LaY2Mg5 in I4/mmm
functional: r2SCAN
total spin moment per formula unit: 0.47 μB

CaCl4Mn in P2/m
functional: BEEF-vdW
remark: other calculations of this phase find no net moment
total spin moment: 5.00 μB/formula unit